We ran r²SCAN+rVV10 on ScGaTe3 (Pnma) and found that its bulk modulus B is 27 GPa.

When the (111) face of B-Nb2O5 (top layer O, then O and O) is calculated with DFT-r2SCAN, the surface energy per unit area is 0.78 J/m².

When orthorhombic Cu2SnTe3(010) grown on pyrite-type PtAs2(110) is calculated with r²SCAN+rVV10, the minimum interfacial distance is 2.39 Å and the interface dipole is -0.57 eV.

When BrF3 (Cmc21) is calculated with diffusion Monte Carlo on cohesion (with LDA's fixed nodes, against r²SCAN+rVV10), the diffusion Monte Carlo correction to the cohesive energy is -0.23 eV atom⁻¹.